Rb3Mn2Cl7 in I4/mmm by r2SCAN+U+rVV10 => unit cell volume (24 atoms) 659.0 Å³
TlHBr in Immm by PET-MAD-S 1.6 (machine-learned potential) => unit cell volume (12 atoms) 372.0 Å³, volume per atom 31.00 Å³
K2Al2SeS3 in P1 by WC => unit cell volume 247.1 Å³, number of formula units Z 1
Cs3NbSn5 in Cmcm by PBE => unit cell volume 1525 Å³, number of formula units Z 4